When CoBaF₄ in Cmc2₁ is calculated with PBE0, the heat of formation is -3.31 eV atom⁻¹.
We ran HSE06 on ordered Ba₀.₂₅Ca₀.₇₅ZnGe in C2/m (-0.8% uniaxial strain along [001]) and found that its average DOS within approximately ±0.4 eV of the Fermi level is 0.139 states/eV per atom, its strain energy is 0.610 meV atom⁻¹ and its tension-positive uniaxial stress is -1.017 GPa.
We ran r²SCAN on AuAgYLa in Amm2 and found that its n(La 5d) per atom summed over filled states is 2.4, its occupied La 5d band centre relative to EF is -2.05 eV, its n(La 4f) per atom summed over filled states is 0.2, its occupied La 4f band centre relative to EF is -1.93 eV, its n(Y 4d) per atom summed over filled states is 2.0 and its occupied Y 4d band centre relative to EF is -1.92 eV.
We ran r²SCAN on Na₂S₂O₇ in P1̄ and found that its electron effective mass mn* (density of states) is 0.58 m_e, its CB effective density of states at 300 K is 1.1e+19 per cm³, its energy separation to the next conduction band is 1.20 eV, its valence-band hole effective mass is 9.9 m_e, its hole DOS effective mass is 7.7 m_e and its effective density of states at the valence band edge at 300 K is 5.4e+20 per cm³.
We ran r2SCAN with HSE06 band edges on Sc_Cu in GaScCu₂O₄ in P3̄m1 (in the growth that favours it most) (remark: further charges may be stable) and found that its charge-state +2 formation energy (EF at the VB maximum) is 1.87 eV and its charge-state +1 formation energy (EF at the VB maximum) is 3.74 eV.
When Ni2PtAl in P4/mmm is calculated with r²SCAN, the ρ × λ (worst axis) is 14.1 ×10⁻¹⁶ Ω m² and the current spin polarization is 3 %.
We ran r²SCAN on RhZrSc₄ in C2/m and found that its DOS(EF) is 0.84 per eV per atom.
We ran rVV10 on ordered W₀.₇₅Mo₀.₂₅S₀.₅Se₁.₅ in P3m1 (+1.5% biaxial strain in the (0001) plane, other dimensions held) and found that its lowest ω_opt(Γ) (< 0 if imaginary) is 14.34 cm^-1.